DFT results

* Nb$_{2}$Pd$_{3}$Se$_{8}$ [#55], Se self-interstitial ($\mathrm{Se_{i}}$), at the allowed chemical potentials that minimize its formation energy: r2SCAN with HSE06 band edges (remark: further charges may be stable) formation energy with Fermi level in mid gap 1.07 eV
* K2NiF4-type C2S, Cl substitutional on O ($\mathrm{Cl_{O}}$), 4e position (0, 0, 0.16), grown under conditions most conducive to this defect: r2SCAN with HSE06 band edges (remark: further charges may be stable) formation energy with Fermi level in mid gap 2.33 eV
* AlVO4 [P-1], Al vacancy, site 2i at 0.46 0.38 0.71, in the growth that favours it most: r2SCAN with HSE06 band edges (remark: further charges may be stable) formation energy with Fermi level in mid gap 4.27 eV
* LiNbO3-type magnesium metastannate, Al substitutional on Mg ($\mathrm{Al_{Mg}}$), at the allowed chemical potentials that minimize its formation energy: r2SCAN with HSE06 band edges formation energy with Fermi level in mid gap -0.80 eV
* beta-TeO2 [Pbca], interstitial Cu, in the growth that favours it most: r2SCAN+rVV10 with HSE06 band edges (remark: further charges may be stable) formation energy with Fermi level in mid gap 1.20 eV
* Ba$_{3}$Si$_{4}$P$_{6}$ [#11], Se substitutional on P ($\mathrm{Se_{P}}$), 2e position (0.1, 0.25, 0.41), grown under conditions most conducive to this defect: r2SCAN with HSE06 band edges formation energy with Fermi level in mid gap 0.93 eV
* P$_{2}$S$_{7}$ [#14], P vacancy ($\mathrm{V_{P}}$), 4e position (0.34, 0.71, 0.82), grown under conditions most conducive to this defect: r2SCAN+rVV10 with HSE06 band edges (remark: From another starting structure this defect rearranged the whole cell, so a lower form exists, its energies are upper limits, and its levels may be wrong) formation energy with Fermi level in mid gap 1.28 eV
* alpha-GaPO4 [P3121], F on O's site, site 6c at 0.13 0.73 0.8, in the growth that favours it most: r2SCAN with HSE06 band edges formation energy with Fermi level in mid gap 0.36 eV
* pseudowollastonite-type BaGeO3 [C2/c], Cl on O's site, site 8f at 0.22 0.41 0.39, in the growth that favours it most: r2SCAN with HSE06 band edges formation energy with Fermi level in mid gap 1.38 eV
* RhGeTe [#61], Sb substitutional on Te ($\mathrm{Sb_{Te}}$), at the allowed chemical potentials that minimize its formation energy: r2SCAN with HSE06 band edges formation energy with Fermi level in mid gap 0.44 eV
* AgCuGeSe$_{3}$ [#9], Se self-interstitial ($\mathrm{Se_{i}}$), at the allowed chemical potentials that minimize its formation energy: r2SCAN with HSE06 band edges (remark: further charges may be stable) formation energy with Fermi level in mid gap 2.09 eV
* MgGaF5 [C2221], F vacancy, site 8c at 0.2 0.1 1.0, in the growth that favours it most: r2SCAN with HSE06 band edges (remark: further charges may be stable) formation energy with Fermi level in mid gap -0.03 eV
* CuPt-type InGaP$_{2}$, antisite P on the In sublattice ($\mathrm{P_{In}}$), at the allowed chemical potentials that minimize its formation energy: r2SCAN with HSE06 band edges (remark: further charges may be stable) formation energy with Fermi level in mid gap 1.24 eV
* Zn$_{2}$VN$_{3}$ [#36], N vacancy ($\mathrm{Vac_{N}}$), 8b lattice site, (x, y, z) = (0.15, 0.18, 0.39), host decomposition phases as chemical reservoirs: r2SCAN with HSE06 band edges formation energy with Fermi level in mid gap 1.48 eV
* ZnBe3Se4 [P-43m], Al on Be's site, in the growth that favours it most: r2SCAN with HSE06 band edges formation energy with Fermi level in mid gap 0.31 eV
* K$_{3}$AlP$_{2}$ [#2], P vacancy ($\mathrm{V_{P}}$), 2i, frac. coords. 0.41 0.41 0.96, growth conditions minimizing the defect's E$_{form}$: r2SCAN+rVV10 with HSE06 band edges (remark: further charges may be stable) formation energy with Fermi level in mid gap 0.83 eV